Computed values

When ZrVMn4 (R3m) is calculated with r²SCAN, the imaginary part of the interband dielectric function at 3 eV is 16 and the imaginary part of the interband dielectric function at 5 eV is 9.1.